DFT results

Q: What does LDA give for NaFeSe2O8 (C2/m)?
A: The calculated gap between filled and empty levels is 0.187 eV.

Task: estimate the LDA result for GeSi13 (R3m) (remark: doubtful: it includes the strain energy of another functional's geometry).
Answer: energy of formation 0.01 eV/atom

Task: estimate the r²SCAN result for NiCaAs (P6_3/mmc).
Answer: absorption of a small sphere in water (400 to 700 nm) 31 μm²/μm³ and absorption of a small sphere in water (700 to 1350 nm) 6.3 μm²/μm³

Task: estimate the r²SCAN result for InZn5Y2 (Cmcm).
Answer: width of hyperbolic range 0.00 eV and mean interband ε2 from 800 to 2500 nm 41

Q: What does r²SCAN give for W2Sr3O9 (C2/c)?
A: The static permittivity is 46.0.

Measurements on ZnS (F-43m) find a band gap of 3.67 eV (zinc-blende, 298 K, direct, optical absorption).
Task: estimate the r2SCAN0 result for sphalerite (ZnS).
Answer: calculated band gap 4.38 eV

Q: What does r2SCAN with HSE06 band edges give for a Li substitutional on In in GaInZnO4 (R3m)?
A: The transition level above valence band (-1/-2) is 1.27 eV and the transition level below conduction band (-1/-2) is 1.73 eV.

Q: What does r²SCAN give for Mg5YLa6 (Cmmm)?
A: The plasma frequency is 2.26 eV, the rms Fermi velocity is 2.50 ×10⁵ m/s, the resistivity times mean free path is 25.6 ×10⁻¹⁶ Ω m², the lowest plasma frequency is 2.14 eV, the highest plasma frequency is 2.38 eV and the resistivity times mean free path along best axis is 22.3 ×10⁻¹⁶ Ω m².

Task: estimate the r²SCAN result for ZnAu2 (Immm).
Answer: permittivity at 633 nm (ε1) -17 and permittivity at 633 nm (ε2) 8.5

Q: What does WC give for zinc-blende MgSe?
A: The volume is 26.7 Å³/atom.

Q: What does r²SCAN give for Ca2Zn2As3 (C2/m)?
A: The rms displacement at 298 K (Ca, a) is 0.105 Å, the rms displacement at 298 K (Ca, b) is 0.101 Å, the rms displacement at 298 K (Ca, c) is 0.093 Å, the rms displacement at 298 K (Zn, a) is 0.110 Å, the rms displacement at 298 K (Zn, b) is 0.102 Å and the rms displacement at 298 K (Zn, c) is 0.103 Å.

Task: estimate the r2SCAN+rVV10 result for BeY6Br10 (P-1).
Answer: net moment 0.05 μB/atom